Simulation summary

At the r2SCAN level, WFe2Ni (P4/mmm) shows an atomic volume of 12 Å^3/atom.
According to PBEsol, tetragonal Hg2SnS2Te (I4/mmm) has an atomic volume of 24 Å^3/atom.
At the r2SCAN level, K5Sr3Nb4Mo4O24 (C2) shows an atomic volume of 13 Å^3/atom.
According to PET-OMAD-S (machine-learned potential), tetragonal Ga7NP6 (I-4m2) has an atomic volume of 19 Å^3/atom.
According to r2SCAN, tetragonal CaCrCoP2 (I-4m2) has an atomic volume of 16 Å^3/atom.
At the r2SCAN level, tetragonal CaMg4Au5 (P4/mmm) shows an atomic volume of 19 Å^3/atom.
According to PET-OMat-S (machine-learned potential), tetragonal Cr5Ir (P4/mmm) (-1% biaxial strain parallel to (100)) has an atomic volume of 12 Å^3/atom.
At the r2SCAN level, orthorhombic ScFeB2 (Pnma) shows an atomic volume of 10 Å^3/atom.